r2SCAN+rVV10 run on Sc2PbS4 in R-3m finished: lowest optical-branch frequency at the BZ center (negative for an imaginary mode) = 62.03 cm-1
r2SCAN+SOC run on GaReSi in P4/nmm, electrons in the conduction band (remark: The undoped crystal's own electrons and holes change the coefficient by 10 μV/K or more up to 10¹⁸ per cm³ at 300 K, up to 10¹⁹ at 600 K and up to 10²⁰ at 900 K, and the second set's often at heavier doping and lower temperature too. Those values hang on the gap, and on giving electrons and holes the same relaxation time. HSE06 gives these bands a gap of 0.63 eV) finished: maximum PF/τ at room temperature = 18 ×10¹⁰ W/(m K² s), maximum PF/τ at 600 K = 51 ×10¹⁰ W/(m K² s), maximum PF/τ at 900 K = 85 ×10¹⁰ W/(m K² s)